Within G0W0@r2SCAN, LiAu2Ga2 (space group Pmmn, #59) is found to have a τ_e at 2 eV (G₀W₀) of 12.3 fs, an electron IMFP at 2 eV (G0W0) of 10.4 nm, an electron IMFP at 5 eV (G0W0) of 2.3 nm, a G0W0 quasiparticle lifetime of holes 2 eV below the Fermi level of 8.6 fs and a G0W0 hole inelastic mean free path at 2 eV of 6.7 nm. AgGaGeS4 (space group P1, #1) was studied in r2SCAN, where its energy above the convex hull equals 14 meV atom⁻¹, its cohesive energy (E_coh) equals 3.58 eV/atom and its calculated density equals 3.90 g/cm3. As measured, AgGaGeS4 (Fdd2) has a density of 3.97 g/cm³ (X-ray density, X-ray diffraction). Be2Zn2S3Se (space group Pm, #6) was studied in PET-OMat-S (machine-learned potential), where its formation enthalpy equals -0.84 eV/atom. Within r2SCAN, CaNiSn2 (space group P2_1/m, #11) is found to have a D(E_F) with spin-orbit interaction of 0.41 per eV per atom. FeB-type LaSi was studied in revTPSS, where its magnetization M equals 0.00 μB per atom. S vacancy in Ge4SeS3 (space group P-1) (site 2i at 0.3 0.81 0.85) was studied in r2SCAN+rVV10 with HSE06 band edges (remark: further charges may be stable), where its emission FWHM at 300 K for electron capture in charge state -1 equals 0.27 eV. Within r2SCAN, Y6As2P3Te (space group C2/m) is found to have an elastic stiffness constant C46 of -9.0 GPa. Within r2SCAN+U+rVV10, RbCuRhCl6 (space group C2, #5) is found to have a formation enthalpy of -1.10 eV/atom. Within r2SCAN with HSE06 band edges, La_Ba in Ba3Lu4O9 (space group R32, #155) (3a (0, 0, 0)) (remark: The perfect crystal gains by a distortion that a defect or a carrier set off in another calculation, so it is probably unstable at 0 K, and these numbers are for the undistorted form) is found to have a (0/1+) charge transition level above the VBM of 4.19 eV and a (0/1+) charge transition level below the CBM of 0.51 eV. Within HSE06, Sc2HfO5 (space group Cmcm, #63) is found to have a computed band gap of 6.58 eV. Within r2SCAN, Pb2YTaO6 (space group C2/m, #12) is found to have an energy above the convex hull of 54 meV atom⁻¹, a cohesive energy (E_coh) of 6.06 eV/atom, a calculated density of 9.01 g/cm3 and a heat of formation with spin-orbit effects included of -2.517 eV/atom. Within r2SCAN, CsPaN2 (space group R-3m, #166) is found to have a valence-band hole effective mass within the ab plane of 0.69 m₀ and a m*_h,∥c of 1.6 m₀. Within HSE06, the (B_Si–Mg_Si) defect complex in 4H-SiC (remark: B_Si–Mg_Si can rearrange into a lower defect; another spin is within 0.1 eV) is found to have a defect magnetic moment μ in the q = 0 state of 3 μ_B and a defect magnetic moment μ in the q = -1 state of 2 μ_B. Within r2SCAN, SrRhSi2 (space group Cmcm, #63) is found to have a calculated density of 5.13 g/cm3. Within r2SCAN, Rh2Al9 (space group P2_1/c, #14) is found to have a r.m.s. amplitude of vibration of rhodium parallel to the a axis at 298 K of 0.060 Å, a r.m.s. amplitude of vibration of rhodium parallel to the b axis at 298 K of 0.059 Å, an rms displacement of Rh along c at 298 K of 0.061 Å, a r.m.s. amplitude of vibration of aluminum parallel to the a axis at 298 K of 0.095 Å, a r.m.s. amplitude of vibration of aluminum parallel to the b axis at 298 K of 0.090 Å and an rms displacement of Al along c at 298 K of 0.096 Å. Y3Rh4 (space group R-3, #148) was studied in r2SCAN, where its average Bader charge of Y equals 1.61 e and its average Bader charge of Rh equals -1.21 e.